DFT results

DFT (r2SCAN) run on Hf2 N3 Y2 [#12] finished: net magnetic moment = 0.00 μB per atom
vdW-DF2 run on Co6 Ge4 Ni1 [#156] finished: net magnetic moment = 0.29 μB per atom
hybrid DFT (HSE06) run on Al2 S5 Se1 Zn3 [#146] finished: net magnetic moment = 0.00 μB per atom
BLYP run on Au1 Fe1 Ni1 [#107] finished: net magnetic moment = 1.17 μB per atom
DFT (r2SCAN) run on C1 Co2 Ga1 Sc1 [#63] finished: net magnetic moment = 0.00 μB per atom
DFT (r2SCAN) run on Sc2 Ti1 Zn6(10-10) slab [#191], 19.2 Å film finished: net magnetic moment = 0.19 μB per atom
DFT (r2SCAN) run on Ag3 Cl6 F2 Pd1 [#12] finished: net magnetic moment = 0.08 μB per atom
DFT (r2SCAN) run on Zr3Ta3Si2B [P-62m] finished: net magnetic moment = 0.00 μB per atom
DFT (r2SCAN) run on Nb1 Sn6 Zr11 [#162] (remark: the magnetic order is undecided) finished: net magnetic moment = 0.02 μB per atom
r²SCAN+rVV10 run on Gd2Si2O7 [Pnma] (remark: the magnetic order is undecided) finished: net magnetic moment = 0.00 μB per atom
DFT (r2SCAN) run on Cr1 N1 Ti1 [#129] finished: net magnetic moment = 0.00 μB per atom
r²SCAN+U run on Br6 Cd1 Ce1 K1 [#163] finished: net magnetic moment = 0.11 μB per atom
DFT (r2SCAN) run on Pd2Au5Zn [Pbam] finished: net magnetic moment = 0.00 μB per atom
r²SCAN+U+rVV10 run on Br6 Cd1 Rb1 V1 [#5] finished: net magnetic moment = 0.00 μB per atom
r²SCAN+rVV10 run on Eu1 K1 P1 S4 [#62] finished: net magnetic moment = 1.00 μB per atom
r²SCAN+rVV10 run on C1 Ca1 Mn1 [#129] finished: net magnetic moment = 0.00 μB per atom